{"compound": "Cu₂CdSiTe₂S₂", "space_group": "Fmm2", "method": "DFT-r2SCAN", "hole Fröhlich coupling constant": 0.660, "stabilisation energy of the hole polaron [meV]": 16, "effective mass of the hole polaron [m₀]": 0.65, "average ħω_LO [meV]": 24}
{"compound": "CdGaBr₅", "space_group": "C2/c", "method": "r2SCAN+rVV10", "electron effective mass m* [m₀]": 0.33}
{"compound": "LiSeBr₄", "space_group": "P-1", "method": "r2SCAN+rVV10 shifted to the HSE06 gap", "long-wavelength refractive index": 3.20, "optical permittivity ε_opt": 10.2, "birefringence Δn at long wavelengths": 1.667, "birefringence Δn at 589 nm": 2.688, "absorption threshold for vertical transitions at α = 1 μm⁻¹ [eV]": 1.12, "calculated absorption onset relative to the band gap [eV]": 0.24}
{"compound": "TiNb3S6", "space_group": "P6322", "system": "neutral S vacancy, S-rich", "method": "DFT-r2SCAN", "defect formation energy without geometry optimisation [eV]": 4.09, "change in net magnetisation [μB]": 0.0}
{"compound": "Ti4Os3Be", "space_group": "Im-3m", "method": "the RPA on formation and cohesion (on r2SCAN's orbitals)", "cohesive energy E_coh from ACFDT-RPA [eV per atom]": 6.52}
{"compound": "CaFeNiSi2", "space_group": "I-4m2", "method": "DFT-r2SCAN", "formation enthalpy [eV per atom]": -0.5}
{"compound": "ZrZn₁₁Al", "space_group": "C2/m", "method": "DFT-r2SCAN", "modulus of rigidity [GPa]": 63.4, "modulus of elasticity [GPa]": 158, "Poisson's coefficient ν": 0.25, "crystal density [g/cm3]": 7.26, "bulk modulus −V(∂P/∂V) [GPa]": 104, "universal elastic anisotropy index": 0.29}
{"compound": "Pd₃AgZn", "space_group": "C2/m", "method": "DFT-r2SCAN", "C_abs/V of a small sphere in water (400–700 nm) [μm²/μm³]": 21, "C_abs/V of a small sphere in water (700–1350 nm) [μm²/μm³]": 5.4}
{"compound": "C13H14O3S2", "space_group": "P21", "method": "r2SCAN+rVV10", "K/μ": 2.54, "compressional wave velocity [km s⁻¹]": 3.26, "transverse elastic wave velocity vt [km s⁻¹]": 1.66, "mean sound speed [km s⁻¹]": 1.86, "θD [K]": 257, "amorphous limit of the lattice thermal conductivity [W/(m K)]": 0.79}
{"compound": "MgCdGe₂As₄", "space_group": "I-4", "system": "aluminum-on-magnesium substitution, at the chemical potential limit most favorable to the defect", "method": "r2SCAN+rVV10 with HSE06 band edges", "remark": "further charges may be stable", "energy of formation for net charge +1 with the electron chemical potential at the VBM [eV]": -0.20, "energy of formation for net charge 0 with the electron chemical potential at the VBM [eV]": 0.91}
{"compound": "BaMg₅Ga₃", "space_group": "Cmcm", "method": "DFT-r2SCAN", "maximum ρλ over the transport axes [×10⁻¹⁶ Ω m²]": 36.8}
{"compound": "C₁₃H₁₄Cl₂N₄OZn", "space_group": "P2/c", "method": "r2SCAN + SOC", "valence-band spin-splitting energy [meV]": 0.00, "linear spin-splitting coefficient for holes [eV Å]": 0.00, "conduction-band spin splitting Δc [meV]": 0.00, "k-linear conduction-band spin-splitting coefficient [eV Å]": 0.00}
{"compound": "P63/mmc Nb2AlC(10-10) on Im-3m W(110), fit 2", "method": "r2SCAN+rVV10", "work of separation per unit area [J/m^2]": 3.71, "smallest cross-interface atomic separation [angstrom]": 2.21, "Φ(Nb₂AlC) − Φ(W) [eV]": -0.776}
{"compound": "Rb2AgBr3Cl", "space_group": "Amm2", "method": "r2SCAN+rVV10 shifted to the HSE06 gap", "na(589 nm)": 1.64, "nb(589 nm)": 1.87, "index of refraction for c-polarized light (589 nm)": 1.69}
{"compound": "Bi₂Sn₂Te₂S₃", "space_group": "P-3m1", "method": "r2SCAN+rVV10", "energy above the ground-state hull [meV/atom]": 45, "cohesive energy (E_coh) [eV per atom]": 3.29, "crystal density [g/cm3]": 6.53, "DFT+SOC formation energy [eV per atom]": -0.323}
{"compound": "amorphous Al2SiO5", "system": "Ga on Al's site, mean over sites, Fermi level at the valence band's top, against α-Ga and fcc Al", "method": "DFT-r2SCAN", "remark": "the same calculation in HSE06 failed its lab check; a learned potential made the glass", "E_form for charge state +1 [eV]": 3.15, "E_form for charge state 0 [eV]": 2.99, "E_form for charge state -1 [eV]": 7.17, "E_form for charge state -2 [eV]": 10.59}